First-principles data

According to PET-OMAD-S (machine-learned potential), ZrScRu2 (No. 123) has a coefficient of linear expansion at 300 K averaged over the three principal axes of 8.072 10⁻⁶/K, a macroscopic Grüneisen parameter at 300 K of 1.659, a constant-pressure heat capacity (Cp) at 300 K of 94.36 J/(mol K) and an entropy at 298.15 K of 121.64 J/(mol K). According to PBEsol, quasi-harmonic to first order, at constant pressure, with the electrons' part, if any, CaHg3 (No. 221) has a constant-pressure heat capacity at 300 K calculated with PBEsol of 107.6 J/(mol K). At the PBEsol, quasi-harmonic to first order, at constant pressure level, Mg4Zr5Ni6 (No. 38) shows a constant-pressure heat capacity at 300 K calculated with PBEsol of 366 J/(mol K). At the PBEsol, quasi-harmonic to first order, at constant pressure level, alpha-RuP4 (P21/c) shows a constant-pressure heat capacity at 300 K calculated with PBEsol of 101.5 J/(mol K).